Calculated properties

PBEsol predicts that Gd4GaSbS9 (Aea2) has a cell volume V of 2582 Å³ and a number of formula units Z of 8.